[r²SCAN] Cs2AgBaCl6 in Fm-3m: volume of the conventional unit cell (40 atoms) = 1380 Å³, volume per atom = 34.49 Å³
[HSE06] GaInO2 in R-3m: volume of the conventional unit cell (hexagonal axes) = 151.2 Å³, number of formula units Z = 3